Computed values

Calculations on tetragonal Zr₂MnZn (space group P4/mmm) with r2SCAN yield a bulk modulus of 93 GPa.
With r2SCAN, we obtain for trigonal Sc₂O (space group P3̄m1) a bulk modulus of 112 GPa.
Calculations on trigonal ZnGe(PO₄)₂ (space group P3₂21) with r²SCAN+rVV10 yield a bulk modulus of 43 GPa.
Calculations on trigonal Hf₃TiP₄ (space group P3m1) with PBEsol yield a bulk modulus of 153 GPa.
Calculations on monoclinic Sr₂AlRu₂VO₁₀ (space group C2) with r2SCAN yield a bulk modulus of 118 GPa.
Calculations on rhombohedral LaZr₄Se₈ (space group R3̄m) with r²SCAN+rVV10 yield a bulk modulus of 51 GPa.
With r2SCAN, we obtain for orthorhombic Sr₃Ga₂Ge₂ (space group Immm) a bulk modulus of 45 GPa.
With revPBE, we obtain for hcp Zr a bulk modulus of 90 GPa. In experiments on Zr (P63/mmc), the bulk modulus is 95.3 GPa (hcp, 298 K, self-consistent average of single-crystal elastic constants).
With PBE, we obtain for rutile TiO₂ a bulk modulus of 208 GPa. Measurements on it find a bulk modulus of 211 GPa (rutile).
With r²SCAN+U, we obtain for Li6Ni3Fe5CrO15 (space group P-1) a bulk modulus of 150 GPa.
With r2SCAN, we obtain for orthorhombic Ca₂AuGa₃ (space group Pmm2) a bulk modulus of 55 GPa.
With revPBE, we obtain for beta-Ga₂O₃ a bulk modulus of 148 GPa. Experimentally, it has a bulk modulus of 185 GPa (β, Voigt average from measured single-crystal stiffnesses).
With r2SCAN, we obtain for Sc2Mn3Al (space group C2) a bulk modulus of 71 GPa.
With HSE06, we obtain for tetragonal TiPt₂Al (space group P4/mmm) a bulk modulus of 212 GPa.
Calculations on FrK2Ag3Bi2 (space group R-3m) with HSE06 yield a bulk modulus of 17 GPa.
With r2SCAN, we obtain for triclinic Cu₇GaAl₄ (space group P1̄) a bulk modulus of 138 GPa.
Calculations on monoclinic Fe₂OF₂ (space group C2/c) with r²SCAN+U yield a bulk modulus of 113 GPa.
Calculations on rhombohedral In₆WO₁₂ (space group R3̄) with r2SCAN yield a bulk modulus of 174 GPa.
Calculations on orthorhombic WTi₃Si₄ (space group Pmm2) with PET-OMat-S (machine-learned potential) yield a bulk modulus of 155 GPa.
Calculations on W4SiB (space group P4/mcc) with r2SCAN yield a bulk modulus of 319 GPa.
With r2SCAN, we obtain for Li2Ca2P6O18·8H2O (space group P-1) a bulk modulus of 39 GPa.
With MACE-MPA-0 (machine-learned potential), we obtain for orthorhombic MnFeCo₂Ni₈ (space group Fmm2) a bulk modulus of 194 GPa.
Calculations on monoclinic C₇H₈KNO₃ (space group P2₁/c) with r²SCAN+rVV10 yield a bulk modulus of 16 GPa.
Calculations on half-Heusler LaPdBi with optB88-vdW yield a bulk modulus of 73 GPa.
Calculations on NbOF2 (space group P4/mmm) with MACE-MPA-0 (machine-learned potential) yield a bulk modulus of 114 GPa.
With r2SCAN, we obtain for orthorhombic ScPtSi (space group Pnma) a bulk modulus of 161 GPa.
Calculations on monoclinic CrPd₆Au₅ (space group P2/m) with r2SCAN yield a bulk modulus of 166 GPa.
Calculations on orthorhombic Hg₂ZnS₃ (space group Cmc2₁) with r²SCAN+rVV10 yield a bulk modulus of 68 GPa.
With PET-OMat-S (machine-learned potential), we obtain for tetragonal Cs₂ZnSnTe₄ (space group I4̄2m) a bulk modulus of 14 GPa.
Calculations on cubic Cd₆SnO₈ (space group Fm3̄m) with r2SCAN yield a bulk modulus of 132 GPa.
Calculations on hexagonal WSeS (space group P6̄m2) with r²SCAN+rVV10 yield a bulk modulus of 56 GPa.
Calculations on ThIr2 (space group Fd-3m) with r2SCAN yield a bulk modulus of 217 GPa.